Simulation summary

lithium metasilicate (Li₂SiO₃) (Cmc2₁) by r²SCAN+rVV10 -> unit-cell volume (24 atoms) 231.4 Å³, volume per atom 9.640 Å³
LiScSTe (R3̄m) by PET-OMat-S (machine-learned potential) -> unit cell volume (hexagonal axes, Z = 6) 543.7 Å³
Al₃Zn₂Ba₄KSb (P6̄m2) by r²SCAN -> unit cell volume 346.8 Å³, number of atoms in the cell 11
In₅GaAs₂Bi₄ (C2) by GGA-PBEsol -> unit cell volume 798.7 Å³, number of atoms in the cell 24, volume per atom 33.28 Å³
tricobalt tetrasulfide (Co₃S₄) (Fd3̄m) by GGA-PBE -> cell volume V (56 atoms) 802.5 Å³, volume per atom 14.33 Å³
POF (Pna2₁) by HSE06+D3(BJ) -> unit cell volume (12 atoms) 200.8 Å³
Td-tungsten diselenide by LDA -> conventional cell volume (Z = 4) 241.6 Å³
C28H20N2 (P-1) by r²SCAN+rVV10 -> unit cell volume 469.0 Å³, number of formula units Z 1
Sn₅Si₁₁ (Pm) by r²SCAN -> unit cell volume (16 atoms) 387.2 Å³, volume per atom 24.20 Å³
B₂NAs (P6̄m2) by vdW-DF-C09 -> unit-cell volume 51.64 Å³, number of formula units Z 1
Ga2Sb2Se3Te3 (Imm2) by PET-MAD-S 1.6 (machine-learned potential) (remark: doubtful: it relaxed to a cell whose proportions differ from the given one's by over 8%) -> conventional cell volume 540.8 Å³, number of formula units Z 2
Zn₃Pd₂Ti (P4mm) by r²SCAN -> volume of the conventional unit cell 87.07 Å³, number of atoms in the cell 6
Hf₅SiN₈ (R3̄m) by GGA-PBEsol -> unit cell volume (hexagonal axes, 42 atoms) 512.5 Å³, volume per atom 12.20 Å³
NbWCN (Pmn21) by SevenNet-l3i5 (machine-learned potential) -> volume of the unit cell 86.17 Å³, number of atoms in the cell 8
baryte (barium sulfate) by r²SCAN+rVV10 -> volume of the unit cell 341.0 Å³, number of atoms in the cell 24
L21 VRu₂Si by HSE06+D3 -> unit cell volume (16 atoms) 196.6 Å³
HgCdSe₂ (P3m1) by SOGGA11 -> unit cell volume 257.7 Å³, number of atoms in the cell 8
alpha-LiAlO2 (R-3m) by PET-OMAD-S+D3(BJ) (machine-learned potential) -> volume of the unit cell (hexagonal axes) 93.50 Å³, number of atoms in the cell 12
PbRu (Pm3̄m) by LDA -> conventional cell volume 34.64 Å³, number of atoms in the cell 2
BiInAg₄ (F4̄3m) by SevenNet-l3i5 (machine-learned potential) -> unit cell volume (Z = 4) 514.2 Å³
ZrHfSi₂O₈ (I4̄m2) by SevenNet-l3i5 (machine-learned potential) -> volume of the conventional unit cell 267.7 Å³, number of formula units Z 2, volume per atom 11.15 Å³
Ti₃NbN₄ (P4/mmm) by GFN1-xTB (tight binding) -> cell volume 68.41 Å³, number of formula units Z 1, volume per atom 8.551 Å³
SnSi2 (I-4m2) by LDA -> unit cell volume 286.6 Å³, number of formula units Z 4
Nb₂TaHfN₄ (P3m1) by r²SCAN -> unit cell volume (8 atoms) 88.41 Å³
AgK₃O₂ (Pnnm) by r²SCAN -> unit-cell volume 266.2 Å³, number of formula units Z 2, volume per atom 22.18 Å³
ZrLi₂Na₂S₄ (C2/m) by HSE -> volume of the conventional unit cell 377.7 Å³, number of formula units Z 2
θ-CuAl₂ (I4/mcm) by GGA-PBEsol -> unit cell volume (12 atoms) 173.4 Å³
KAgHfF6 (P312) by HSE -> conventional cell volume 173.1 Å³, number of formula units Z 1
Co₂Fe₂Ge (R3̄m) by r²SCAN -> volume of the conventional unit cell (hexagonal axes, 15 atoms) 174.5 Å³, volume per atom 11.63 Å³
cadmium germanium phosphide (CdGeP₂) (Cm) by PET-OMAD-S (machine-learned potential) -> cell volume V 181.9 Å³, number of formula units Z 2
VZrSe₂Te₂ (P3m1) by rVV10 -> unit cell volume (6 atoms) 157.3 Å³, volume per atom 26.22 Å³
NiCo₂Ru₂Si₁₀ (R3m) by MACE-MPA-0 (machine-learned potential) -> cell volume (hexagonal axes) 626.3 Å³, number of atoms in the cell 45, volume per atom 13.92 Å³